La3AgZn2 (space group P4/mmm, No. 123)
functional: r2SCAN
saturation magnetization: 0.043 T
spin polarisation at the Fermi level: 13 %

Na2ThPuF8 (space group I-4m2, No. 119)
functional: r²SCAN+U
saturation magnetization: 0.39 T